{"compound": "Nb2V3Al", "space_group": "R-3m", "method": "HSE06", "formation energy from the elements [eV atom⁻¹]": -0.2}
{"compound": "Al5PAs4", "space_group": "I-4m2", "method": "PBEsol", "formation energy from the elements [eV atom⁻¹]": -0.5}
{"compound": "Ga2NbMg", "space_group": "P4/mmm, No. 123", "method": "r2SCAN", "formation energy from the elements [eV atom⁻¹]": -0.2}
{"compound": "Ba4As2ICl", "space_group": "P2/m", "method": "r2SCAN+rVV10", "formation energy from the elements [eV atom⁻¹]": -1.9}
{"compound": "Sn2Bi4Pb5Te13", "space_group": "P-1, No. 2", "method": "r2SCAN", "formation energy from the elements [eV atom⁻¹]": -0.3}
{"compound": "CoNaCs2C6N6", "space_group": "Fm-3m, No. 225", "method": "rSCAN", "formation energy from the elements [eV atom⁻¹]": -0.3}
{"compound": "Co2FeTe4", "space_group": "C2/m, No. 12", "method": "PBEsol", "formation energy from the elements [eV atom⁻¹]": -0.2}
{"compound": "Ca4GeSe5", "space_group": "I4, No. 79", "method": "r2SCAN+rVV10", "formation energy from the elements [eV atom⁻¹]": -1.9}